Simulation summary

According to MACE-MPA-0 (machine-learned potential), cubic Laves phase LaAl2 (Fd-3m) has a cell volume V (24 atoms) of 538.8 Å³.
At the PET-OMat-S (machine-learned potential) level, orthorhombic Ga2AlAsSb2 (Imm2, #44) shows a unit cell volume (Z = 2) of 334.2 Å³.
According to PBEsol, Y6AsBi3Sb2 (C2) has a unit-cell volume (24 atoms) of 684.9 Å³.
At the PBEsol level, CoAl4Ge (I4/mcm) shows a cell volume V of 367.2 Å³, a number of formula units Z of 4 and a volume per atom of 15.30 Å³.
According to r2SCAN+rVV10, rhombohedral Th2CSb (R-3m, #166) has a cell volume V (hexagonal axes) of 299.3 Å³ and a number of formula units Z of 3.
At the PBEsol level, trigonal In4NPAs2 (P3m1, #156) shows a cell volume V (Z = 1) of 192.5 Å³ and a volume per atom of 24.06 Å³.
At the r²SCAN level, Ru2CuAl6 (C2/m) shows a unit-cell volume (18 atoms) of 248.0 Å³.
At the PET-OMat-S (machine-learned potential) level, CeCoSb2 (P4/nmm) shows a unit-cell volume of 182.6 Å³ and a number of formula units Z of 2.
At the PBEsol level, orthorhombic Ga2NSb (Pmc21, #26) shows a unit cell volume of 148.3 Å³, a number of formula units Z of 2 and a volume per atom of 18.54 Å³.
According to PBEsol, Co4P4SeS3 (R3) has a volume of the conventional unit cell (hexagonal axes) of 469.6 Å³, a number of formula units Z of 3 and a volume per atom of 13.05 Å³.
According to HSE03, monoclinic Ba3Sr5Sn16 (Pm, #6) has a unit cell volume of 837.2 Å³, a number of atoms in the cell of 24 and a volume per atom of 34.88 Å³.
According to r2SCAN+U, monoclinic Cu2Nb4O11 (P21, #4) has a unit-cell volume (Z = 2) of 424.0 Å³ and a volume per atom of 12.47 Å³.
According to rMS-RPBEl, cubic ZnN (F-43m, #216) has a volume of the unit cell of 95.30 Å³, a number of atoms in the cell of 8 and a volume per atom of 11.91 Å³.
At the PBE level, orthorhombic W2Mo (Fmmm, #69) shows a unit cell volume (12 atoms) of 192.6 Å³ and a volume per atom of 16.05 Å³.
According to r²SCAN, tetragonal Mg2CdZnSe4 (I-42m, #121) has a unit cell volume of 414.9 Å³, a number of formula units Z of 2 and a volume per atom of 25.93 Å³.
At the r²SCAN level, triclinic RbPtF6 (P-1, #2) shows a unit cell volume of 125.3 Å³ and a number of atoms in the cell of 8.
According to PBE, Nd3Ni13C2 (P6/mmm) has a conventional cell volume of 236.2 Å³ and a number of formula units Z of 1.
According to r2SCAN+D3(BJ), monoclinic C2CdN2S2 (P21/c, #14) has a unit cell volume of 254.5 Å³ and a number of atoms in the cell of 14.
At the HSE06 level, rhombohedral CaSnO3 (calcium stannate) (R-3, #148) shows a volume of the unit cell (hexagonal axes, 30 atoms) of 402.4 Å³ and a volume per atom of 13.41 Å³.
According to r²SCAN, rhombohedral SrTiAs2O6 (R-3, #148) has a unit cell volume (hexagonal axes, Z = 3) of 413.4 Å³.
According to r2SCAN+rVV10, triclinic GeSe3S (P1, #1) has a volume of the conventional unit cell (Z = 6) of 815.4 Å³.
At the r²SCAN level, monoclinic HfZr3V4C6N2 (Pm, #6) shows a volume of the conventional unit cell of 170.9 Å³, a number of formula units Z of 1 and a volume per atom of 10.68 Å³.
At the PET-OMAD-S (machine-learned potential) level, tetragonal ZrVSb (I4/mmm, #139) shows a volume of the unit cell (12 atoms) of 225.0 Å³.
At the B3PW91 level, tetragonal LiSr2CuO4 (P4/mmm, #123) shows a volume of the unit cell of 105.9 Å³ and a number of atoms in the cell of 8.